Computed values

BaSrMgSe3 (space group Pnma); r2SCAN+rVV10; average electron effective mass: 0.45 m_0
Ga2In3NiY3 (space group No. 189); r²SCAN; ε1 at 633 nm: -0.40; dielectric loss factor ε″ at 633 nm wavelength: 25
Ac2MgO4 (space group No. 139), neutral missing Ac atom (VAc), simulation box of 35 atoms; PBEsol (remark: doubtful: the moment doesn't fit the electron count, so bands are partly filled on this k-mesh); net spin magnetisation per cell: 2.359 μB; maximum local spin moment: 0.241 μB
CoTiZn2 (space group No. 11); r²SCAN; (ρλ)_max (worst transport axis): 48.9 ×10⁻¹⁶ Ω m²
amorphous Hf–Si–O–N (24.3 at.% Hf, 11.4 at.% Si, 50.2 at.% O and 14.1 at.% N); r2SCAN+rVV10 (remark: a learned potential made the glass; this method failed its lab check; its conductivities tend to be low); Allen-Feldman thermal conductivity at 100 K: 0.344 W m-1 K-1; Allen-Feldman thermal conductivity at 150 K: 0.465 W m-1 K-1; Allen-Feldman thermal conductivity at 200 K: 0.558 W m-1 K-1; Allen-Feldman thermal conductivity at 250 K: 0.628 W m-1 K-1; Allen-Feldman thermal conductivity at 400 K: 0.751 W m-1 K-1; Allen-Feldman thermal conductivity at 500 K: 0.793 W m-1 K-1
ilmenite cadmium metastannate (space group No. 148), uniaxially strained by +1.5% along [11-20]; LDA; volume per atom: 12.8 A^3/atom
vanadium disulfide–bismuth oxyiodide monolayer interface; r2SCAN+rVV10; unrelaxed separation energy per unit area: 0.264 J m-2; interlayer distance: 3.378 Å; contact work function: 5.674 eV
Cd2SnO4 (space group Pbam), on the r2SCAN structure; B3LYP; calculated electronic band gap: 2.37 eV